DFT results

Q: What does PBEsol give for PbF₂ (P6₃mc)?
A: The unit cell volume (6 atoms) is 101.2 Å³ and the volume per atom is 16.86 Å³.

Q: What does PET-OMat-S (machine-learned potential) give for TaTi₃CN (Cm)?
A: The unit cell volume is 157.5 Å³ and the number of atoms in the cell is 12.

Q: What does PET-OMat-S (machine-learned potential) give for GeSiO4 (I-4)?
A: The unit cell volume is 191.3 Å³, the number of atoms in the cell is 12 and the volume per atom is 15.94 Å³.

Task: estimate the Stillinger-Weber (force field) result for Cd₃Zn₂Te₄Se (Cm).
Answer: unit cell volume 606.2 Å³ and number of formula units Z 2

Task: estimate the r²SCAN result for Sc3MnC4 (Immm).
Answer: unit cell volume 182.6 Å³ and number of atoms in the cell 16

Q: What does PBE give for RuWMo₂ (Fm3̄m)?
A: The unit cell volume is 248.9 Å³ and the number of formula units Z is 4.

Q: What does PBE give for hexagonal CdSe?
A: The unit cell volume is 119.0 Å³ and the number of atoms in the cell is 4.

Task: estimate the PBE result for CsBa₂Br₅ (I4/mcm).
Answer: unit cell volume (32 atoms) 1299 Å³

Task: estimate the r²SCAN+D3(BJ)-ATM result for RbReCl₆ (R3̄).
Answer: unit cell volume (hexagonal axes) 628.3 Å³, number of atoms in the cell 24 and volume per atom 26.18 Å³

Q: What does PBE+D3(BJ) give for kesterite Ag₂ZnGeS₄?
A: The unit cell volume (Z = 2) is 341.1 Å³.

Q: What does PBEsol give for Nb6V (R-3)?
A: The unit cell volume (hexagonal axes) is 354.3 Å³ and the number of atoms in the cell is 21.

Q: What does r²SCAN give for BaZnAs₂O₅ (P3₂21)?
A: The unit cell volume is 423.1 Å³ and the number of formula units Z is 3.

Q: What does SevenNet-0 (machine-learned potential) give for Na₃I₂Cl (C2/c)?
A: The unit cell volume is 738.3 Å³ and the number of formula units Z is 4.

Q: What does LDA give for ScInSb₂Se₆ (Pm)?
A: The unit cell volume (10 atoms) is 251.6 Å³ and the volume per atom is 25.16 Å³.

Task: estimate the PET-OMat-S (machine-learned potential) result for W₂IrRh (P4/mmm).
Answer: unit cell volume 60.25 Å³ and number of atoms in the cell 4

Q: What does PBE give for S (P3121) (remark: doubtful)?
A: The unit cell volume (3 atoms) is 96.95 Å³ and the volume per atom is 32.32 Å³.

Q: What does BEEF-vdW give for Y2Pt2In (Immm)?
A: The unit cell volume (Z = 2) is 225.5 Å³.

Q: What does r²SCAN give for InW₂N₅ (Cmcm)?
A: The unit cell volume is 412.8 Å³, the number of atoms in the cell is 32 and the volume per atom is 12.90 Å³.

Task: estimate the HSE06 result for ZrZn₂ (P6₃/mmc).
Answer: unit cell volume 102.6 Å³ and number of formula units Z 2

Task: estimate the r²SCAN result for Ti3NbSb4 (P-3m1).
Answer: unit cell volume (Z = 1) 176.9 Å³

Task: estimate the HSE06+D3 result for AgCu₂SbS₄ (I4̄).
Answer: unit cell volume (Z = 2) 322.2 Å³

Q: What does r²SCAN give for BaCr₂As₂ (I4/mmm)?
A: The unit cell volume (10 atoms) is 226.0 Å³.

Task: estimate the PBEsol result for Mg₃O₂S (P3̄m1).
Answer: unit cell volume 71.23 Å³ and number of formula units Z 1

Q: What does r²SCAN give for MgNi8 (I4/mmm)?
A: The unit cell volume (Z = 2) is 198.9 Å³.